Simulation summary

compound  symmetry  case  functional  remark  result
Cr3 S5 Tl1  C2/m, no. 12  -  DFT-r2SCAN  -  bulk modulus 58 GPa
Ag6 F12 Hf1  R3̄, no. 148  -  DFT-r2SCAN  -  shear modulus 9.8 GPa; Young's modulus 27.9 GPa; Poisson ratio 0.42; density 6.03 g/cm³; hydrostatic bulk modulus 59.6 GPa; universal anisotropy index 0.27
thallium(III) iodate (Tl(IO₃)₃)  R3̄, no. 148  -  DFT-HSE06  -  theoretical least direct gap 3.62 eV; theoretical band gap with spin-orbit coupling 3.56 eV; theoretical least direct gap with spin-orbit coupling 3.60 eV
Mg2 O4 V1  Fd3̄m, no. 227  -  PBEsol+DMFT  -  largest lasting moment of a d shell in the paramagnet 0.972 μB; largest instantaneous moment of a d shell 1.525 μB
Mg1 O5 V2  Cmcm, no. 63  -  r2SCAN+U  -  formation energy -2.63 eV per atom
Mn1 Sc2 Zn3  P6₃/mmc, no. 194  -  DFT-r2SCAN  -  volume 16.8 Å³ per atom
In2 Sn1 Te1  I4̄2d, no. 122  start: r²SCAN  GW (G0W0 from r2SCAN)  -  theoretical band gap 0.23 eV
S1 Se4 Zn5  R3m, no. 160  -  DFT-r2SCAN  -  net magnetic moment 0.00 μB per atom
Ga1 Mn3 Sc2  R3̄m, no. 166  at 5 GPa  DFT-r2SCAN  -  lattice constant a 4.803 Å; lattice constant c 12.56 Å; density 6.440 g/cm³; mean distance to the nearest neighbour 2.563 Å; mean distance from the Sc site to its 16 nearest neighbours 2.914 Å
Al2 Pt9 Zr1  P4/mmm, no. 123  -  DFT-r2SCAN  -  plasma frequency 3.47 eV; rms Fermi velocity 3.56 ×10⁵ m/s; resistivity times mean free path 16.2 ×10⁻¹⁶ Ω m²; lowest plasma frequency 3.25 eV; highest plasma frequency 3.58 eV; resistivity times mean free path along best axis 15.1 ×10⁻¹⁶ Ω m²
Au3 Sc4 Sn1  R3̄m, no. 166  Zn_{Sn}, 1-in-4 replacement  DFT-HSE06  -  substitution energy 0.35 eV
Ag4 Al1  Immm, no. 71  -  DFT-PBEsol  -  bulk modulus 118 GPa
Au1 F1 Sn1  C2, no. 5  -  DFT-r2SCAN  -  permittivity at 633 nm (ε1) 0.13; permittivity at 633 nm (ε2) 17
Ge1 Hf2 Zn1  P2₁/m, no. 11  -  DFT-r2SCAN  -  colour CIELAB (L*) 72; colour CIELAB (a*) -2; colour CIELAB (b*) 4; colour CIELAB (C*) 4
YHgPb2  P4/mmm  -  DFT-r2SCAN  -  unscreened plasma energy of free electrons 6.93 eV; least unscreened plasma energy over polarisations 6.38 eV; lowest plasmon 12.45 eV; plasmonic quality −ε1/ε2 at 633 nm 0.71; sunlight absorbed by an opaque piece 26 %; daylight through a 10 nm film 22 %
Bi3 Cd1 N1  Pm3̄m, no. 221  -  TM  -  density of states within about 0.2 eV of the Fermi level 0.587 states/eV per atom
Co1 Ga3 Ni12  Im3̄m, no. 229  -  DFT-r2SCAN  -  bulk modulus 206 GPa
Sb3 Sn1 Zn3  R3̄, no. 148  -  DFT-HSE06  -  theoretical band gap with spin-orbit coupling 0.00 eV
Ag1 Ba1 Te3 Y1  Cmcm, no. 63  N_{Te}, 4c site at fractional coordinates (0, 0.08, 0.25), growth optimized for forming this defect  r2SCAN+rVV10 with HSE06 band edges  -  formation energy with Fermi level in mid gap 2.31 eV
Ca4 Cu5 P6  Cmcm, no. 63  -  DFT-r2SCAN  -  nearest neighbours (P–P) 2.22 Å; nearest neighbours (Cu–P) 2.26 Å; nearest neighbours (Ca–P) 2.86 Å
C₁₅H₁₆O₃S  Pc, no. 7  -  r2SCAN+rVV10  -  distance to the next valence band 0.00 eV
Ir2 La1 P1 Sn1(100) surface  P4/nmm, no. 129  Ir2 La1 P1 Sn1 termination above Ir2 La1 P1 Sn1  DFT-r2SCAN  -  tensile surface stress averaged over directions 1.3 N/m
ZnAl2Se2S2  C2  -  DFT-r2SCAN  signs depend on the cell's orientation  Pockels coefficient (r43) 1.87 pm/V; Pockels coefficient (r32) 1.68 pm/V; Pockels coefficient (r61) -1.66 pm/V; Pockels coefficient (r12) -1.63 pm/V; Pockels coefficient (r22) -0.25 pm/V; Pockels coefficient (r41) -0.21 pm/V
ZrSeS2  P21/m  (001) surface, ending in 2 S over Zr, from the bulk band edges  r2SCAN+rVV10  -  surface electron affinity 4.72 eV
La1 Pt1 Sn3(010) surface  Cmmm, no. 65  2 Sn termination above Pt  DFT-r2SCAN  -  tensile surface stress averaged over directions 2.7 N/m
C1 Sn1 V3  Cmcm, no. 63  -  DFT-r2SCAN  -  field gradient Vzz (Sn) 18.1 ×10²¹ V/m²; field gradient's asymmetry (Sn) 0.33; field gradient Vzz (C) 0.16 ×10²¹ V/m²; field gradient's asymmetry (C) 0.55
Ag1 Pt1 Rh1  P4/nmm, no. 129  Cu_{Ag}, x_Cu = 25%  DFT-r2SCAN  -  lattice constant a 2.743 Å; lattice constant c 11.89 Å; mean distance from the doped site to its 12 nearest neighbours 2.790 Å; change in volume per atom -2.619 %
Mg5 Sc2 Y1  I4/mmm, no. 139  -  DFT-r2SCAN  -  permittivity at 633 nm (ε1) -3.0; permittivity at 633 nm (ε2) 18
As8 Ge4 Mg3 Zn1  P4̄, no. 81  -  DFT-HSE06  -  theoretical band gap 1.36 eV
barite-type barium tetrafluoroberyllate  -  -  DFT-r2SCAN  without LO-TO splitting  highest zone-center phonon frequency 941 cm⁻¹
inverse spinel magnesium indium sulfide  Imma, no. 74  -  vdW-DF2  in the model cell's axes, which needn't be the real crystal's  elastic constant C11 101 GPa; elastic constant C12 24.2 GPa; elastic constant C13 48.2 GPa; elastic constant C33 73.8 GPa; elastic constant C44 35.4 GPa; elastic constant C66 12.6 GPa
NiSi₀.₅Ge₀.₅(010) contact on Si₀.₅Ge₀.₅(001) with Se at the Ge or Si site of the interface  -  1.62 x 10^14 cm^-2  DFT-r2SCAN  a nearly equal site gives another shift; an idealized interface; this method failed its lab check  segregation energy (from the interior of Si0.5Ge0.5) -1.23 eV; segregation energy (from the interior of NiSi0.5Ge0.5) -0.59 eV; partition energy (inside NiSi0.5Ge0.5 less inside Si0.5Ge0.5) -0.64 eV; shift of the electron barrier (doped less clean) -0.02 eV